With r²SCAN+rVV10, we obtain for C$_8$H$_{18}$N$_4$O$_5$ (space group C2, #5) a VB1–VB2 splitting of 0.02 eV.
Calculations on FrTaAs$_2$O$_8$ (space group C2/m, #12) with r2SCAN yield a VB1–VB2 splitting of 0.00 eV.
With r²SCAN+rVV10, we obtain for In$_2$ErKI$_6$ (space group R3, #146) a VB1–VB2 splitting of 0.41 eV.
With r²SCAN+rVV10, we obtain for C$_{13}$H$_{13}$NO$_2$ (space group Cc, #9) a VB1–VB2 splitting of 0.01 eV.
With r2SCAN, we obtain for K2B6H6 (space group Fm-3m) a VB1–VB2 splitting of 0.00 eV.
With r²SCAN+rVV10, we obtain for Cd$_2$MgSe$_2$S (space group Cmc2$_1$, #36) a VB1–VB2 splitting of 0.00 eV.
Calculations on SrMg3SnN4 (space group Cm) with r2SCAN yield a VB1–VB2 splitting of 0.07 eV.
Calculations on C$_{18}$H$_{22}$I$_2$N$_2$O$_7$ (space group C2, #5) with r²SCAN+rVV10 yield a VB1–VB2 splitting of 0.00 eV.
Calculations on C$_5$H$_7$FO$_4$ (space group P2$_1$/c, #14) with r²SCAN+rVV10 yield a VB1–VB2 splitting of 0.00 eV.
Calculations on HfNa$_2$SeS$_2$ (space group C2/m, #12) with r2SCAN yield a VB1–VB2 splitting of 0.02 eV.
Calculations on PbZrO4 (space group I41/a) with r2SCAN yield a VB1–VB2 splitting of 0.08 eV.
With r²SCAN+rVV10, we obtain for TiCs$_2$SeS$_2$ (space group Cmcm, #63) a VB1–VB2 splitting of 0.00 eV.
With r2SCAN, we obtain for RhFr$_3$H$_6$ (space group Fm-3m, #225) a VB1–VB2 splitting of 0.00 eV.
With r2SCAN, we obtain for Re$_3$Se$_4$Br (space group P2$_1$/c, #14) a VB1–VB2 splitting of 0.00 eV.
With r²SCAN+rVV10, we obtain for C$_{12}$H$_8$CuIN$_4$ (space group P-1, #2) a VB1–VB2 splitting of 0.00 eV.
With r²SCAN+rVV10, we obtain for AuBa$_6$P$_3$ (space group P2$_1$/m, #11) a VB1–VB2 splitting of 0.01 eV.
With r²SCAN+rVV10, we obtain for C$_6$H$_6$LaNO$_8$S (space group P-1, #2) a VB1–VB2 splitting of 0.06 eV.
Calculations on InErTl$_2$I$_6$ (space group R3, #146) with r²SCAN+rVV10 yield a VB1–VB2 splitting of 0.71 eV.
With r2SCAN, we obtain for K$_2$Ga$_2$O$_9$P$_2$ (space group P-1, #2) a VB1–VB2 splitting of 0.01 eV.
With r²SCAN+rVV10, we obtain for C$_{13}$H$_{16}$N$_2$O$_4$ (space group P-1, #2) a VB1–VB2 splitting of 0.00 eV.
With r²SCAN+rVV10, we obtain for CaAgNaCl$_4$ (space group Imma, #74) a VB1–VB2 splitting of 0.00 eV.
With r2SCAN, we obtain for PtSO$_4$ (space group C2/c, #15) a VB1–VB2 splitting of 0.19 eV.
With r2SCAN, we obtain for Sc$_2$Pt$_2$O$_7$ (space group Fd-3m, #227) a VB1–VB2 splitting of 0.00 eV.
Calculations on C26H20N6 (space group P-1) with r²SCAN+rVV10 yield a VB1–VB2 splitting of 1.03 eV.